Co7Zr4Ge6 in No. 229 / r2SCAN+rVV10 / density of states N(E) averaged over approximately E_F ± 0.4 eV 0.527 states/eV per atom
CuNi2Ba in No. 166 / r2SCAN meta-GGA / real relative permittivity (n² − k²) at 633 nm -3.8 / ε_2 at 633 nm 15
C6H3Cl2OTl in No. 14, vacancy on the H sublattice (V_H), 4e (0.14, 0.68, 0.57), μ_i from equilibrium with the host's decomposition phases / r2SCAN+rVV10 with HSE06 band edges / defect formation energy of the 0 charge state for E_F at the valence band edge 2.05 eV / defect formation energy of the -1 charge state for E_F at the valence band edge 3.56 eV
4H-zinc(II) sulfide, Fe dopant on a Zn site (Fe_Zn), 2a site at (0, 0, 0) / r2SCAN with HSE06 band edges / zero-phonon line (ZPL) for electron capture at q = +1 2.31 eV / d_FC (electron capture, initial charge state +1) 0.28 eV / average phonon energy for electron capture in charge state +1 33 meV / lower-bound Huang-Rhys factor for capture of an electron by the defect with charge +1 8.5 / classical barrier for electron capture by multiphonon emission at a center of charge +1 3.76 eV / peak emission energy E_em for electron capture at charge +1 (if radiative) 2.04 eV
Al4CS4 in No. 36 / DFT (PBEsol) / one-third of the trace of the high-frequency dielectric tensor 5.580 / static refractive index n(0) averaged over directions 2.362
TiZrTe3 in No. 11 / r2SCAN meta-GGA / ΔE_f -0.96 eV atom⁻¹
UCdPb2O6 in No. 14 / r2SCAN meta-GGA / average volume per atom 15.4 Å^3/atom
RbVO2(SeO4)·3H2O in P21, holes / HSE06+SOC (remark: The holes are so heavy that they may hop rather than move in bands, which the calculation assumes) / thermopower at room temperature for a doping level of 1e+18 cm⁻³ 759 uV/K / thermopower at room temperature for a doping level of 1e+19 cm⁻³ 561 uV/K / thermopower at room temperature for a doping level of 1e+20 cm⁻³ 362 uV/K / thermopower at room temperature for a doping level of 1e+21 cm⁻³ 158 uV/K
Pb2BaF6 in No. 71, pressure: 2.5 GPa / DFT (PBEsol) / lowest zone-center optical phonon frequency (negative if imaginary) 55.06 cm⁻¹ / one-third of the trace of the high-frequency dielectric tensor 3.084 / static refractive index n(0) averaged over directions 1.756
GaAs (110) covered by La2Zr2O7 (110) / r2SCAN+rVV10 with HSE06 band edges / VBM of La2Zr2O7 relative to GaAs -3.31 eV / CBM of La2Zr2O7 relative to GaAs 0.93 eV
glassy Hf0.72Sr0.13Ti0.08Al0.07O1.84 / r2SCAN with HSE06's shift (remark: a learned potential made the glass) / calculated Tauc bandgap E_g 4.60 eV / real part of the refractive index at 633 nm 2.045
Zn2BaSb2 in No. 62, mobile electrons / r2SCAN+SOC (remark: The undoped crystal's own electrons and holes change the coefficient by 10 μV/K or more up to 10¹⁹ per cm³ at 300 K, up to 10²⁰ at 600 K and up to 10²⁰ at 900 K, and the second set's often at heavier doping and lower temperature too. Those values hang on the overlap, and on giving electrons and holes the same relaxation time. r2SCAN can close a real gap. HSE06 gives these bands a gap of 0.05 eV) / thermopower at 900 K for a doping level of 1e+18 cm⁻³ -57 uV/K / thermopower at 900 K for a doping level of 1e+19 cm⁻³ -67 uV/K / thermopower at 900 K for a doping level of 1e+20 cm⁻³ -118 uV/K / thermopower at 900 K for a doping level of 1e+21 cm⁻³ -58 uV/K